Simulation summary

* CoFe5(PO4)6 (space group R3): r2SCAN+U depth of the other spin channel's band edge below the valence band maximum 0.01 eV, width of the fully spin-polarized energy window above the CBM 0.30 eV
* F8Li2Ni3 (space group C2/m, monoclinic): r2SCAN+U depth of the other spin channel's band edge below the valence band maximum 0.11 eV, width of the fully spin-polarized energy window above the CBM 0.70 eV